Calculated properties

[LDA] GeBi2Sb2Te7 (space group #164): volume of the conventional unit cell (12 atoms) = 367.4 Å³, volume per atom = 30.62 Å³